{"formula": "Ti2CSi", "sg": "P63/mmc", "case": "+1.5% biaxial strain parallel to (0001)", "xc": "r2SCAN meta-GGA", "lattice strain Δd/d0 of the (0001) planes [%]": -0.881}